Simulation summary

| formula | symmetry | functional | result |
|---|---|---|---|
| Co14NiPt | Amm2 | r2SCAN meta-GGA | energy above hull 37 meV/atom; cohesive energy 4.78 eV/atom; states at Fermi level 0.81 per eV per atom; unenhanced Sommerfeld coefficient 30.6 mJ/(mol K²); density 10.18 g/cm³; formation energy with spin-orbit coupling 0.002 eV/atom |
| Sr-Rh-Sn-Bi compound SrRh₂SnBi | P4/nmm, #129 | r2SCAN meta-GGA | energy above hull 56 meV/atom; cohesive energy 4.22 eV/atom; states at Fermi level 0.67 per eV per atom; unenhanced Sommerfeld coefficient 7.90 mJ/(mol K²); density 8.99 g/cm³; formation energy with spin-orbit coupling -0.547 eV/atom |
| LaAgSb | P63/mmc | r2SCAN+rVV10 | energy above hull 90 meV/atom; cohesive energy 4.32 eV/atom; states at Fermi level 0.08 per eV per atom; unenhanced Sommerfeld coefficient 0.57 mJ/(mol K²); density 7.58 g/cm³; formation energy with spin-orbit coupling -0.926 eV/atom |
| FKNb₄O₅ | P4/mmm, #123 | r2SCAN meta-GGA | energy above hull 0.0 meV/atom; cohesive energy 6.33 eV/atom; states at Fermi level 0.18 per eV per atom; unenhanced Sommerfeld coefficient 4.7 mJ/(mol K²); density 5.83 g/cm³ |
| Ca-Ag compound Ca₃Ag₂ | P4/mbm, #127 | r2SCAN meta-GGA | energy above hull 2 meV/atom; cohesive energy 2.66 eV/atom; states at Fermi level 0.78 per eV per atom; unenhanced Sommerfeld coefficient 9.15 mJ/(mol K²); density 3.87 g/cm³ |
| Cr-Fe-Ir compound CrFeIr | P6̄m2, #187 | r2SCAN meta-GGA | energy above hull 88 meV/atom; cohesive energy 5.19 eV/atom; states at Fermi level 0.49 per eV per atom; unenhanced Sommerfeld coefficient 3.51 mJ/(mol K²); density 12.75 g/cm³; formation energy with spin-orbit coupling -0.099 eV/atom |
| TbCo₄B₄ (terbium cobalt boride) | P4₂/nmc, #137 | r2SCAN meta-GGA | energy above hull 16 meV/atom; states at Fermi level 0.38 per eV per atom; unenhanced Sommerfeld coefficient 8.10 mJ/(mol K²); density 8.40 g/cm³; net moment without 4f moments 0.00 μB per formula unit |
| Re-Rh-Pt compound Re₆RhPt | P6̄m2, #187 | r2SCAN meta-GGA | energy above hull 0.0 meV/atom; cohesive energy 7.27 eV/atom; states at Fermi level 0.51 per eV per atom; unenhanced Sommerfeld coefficient 9.68 mJ/(mol K²); density 20.21 g/cm³; formation energy with spin-orbit coupling -0.203 eV/atom |